According to r2SCAN meta-GGA, IrHfBa₂O₆ [R3̄m] has a density of 8.64 g/cm³, an energy above competing phases of 0 meV/atom, a cohesive energy of 6.22 eV/atom and a states at Fermi level of 0.22 per eV per atom.
At the r2SCAN meta-GGA level, Al₄Fe₅V [P4/mmm] shows a log moment slope with log volume of 0.90 and a hydrostatic bulk modulus of 158 GPa.
According to an independent-particle absorption spectrum (r2SCAN, shifted to HSE06's gap), Mg₂AsI₆Br [P1̄] has a calculated height of the onset of absorption above the band gap of 0.07 eV, a birefringence at 589 nm of 0.160 and a refractive index at 589 nm of 2.02.
At the r2SCAN+rVV10 level, Ac₂LaK₃Te₆ [C2/m] shows a field gradient Vzz (La) of 1.84 ×10²¹ V/m², a field gradient's asymmetry (La) of 0.17, a quadrupole coupling size (La) of 9.18 MHz, a highest NQR line (La) of 1.96 MHz, a field gradient Vzz (Ac) of 4.43 ×10²¹ V/m² and a field gradient's asymmetry (Ac) of 0.20.
According to r2SCAN+rVV10, OsAg₂RbBr₈ [P1̄] has a formation energy of -0.6 eV per atom.
According to r2SCAN+rVV10 with HSE06 band edges, N vacancy in Zn(NH3)CO3 [Pna21] (in equilibrium with the phases into which the crystal would decompose) has a formation energy with Fermi level at valence band top (charge +1) of 0.24 eV and a formation energy with Fermi level at valence band top (charge 0) of 3.85 eV.
At the r2SCAN meta-GGA level, Zn₆HfY₅ [Immm] shows a density of states within about 0.4 eV of the Fermi level of 0.739 states/eV per atom.
At the r2SCAN meta-GGA level, Mn₄CrSiB₂ [I4/mcm] shows a density of 6.48 g/cm³, an energy above competing phases of 30 meV/atom, a cohesive energy of 4.52 eV/atom and a states at Fermi level of 0.53 per eV per atom.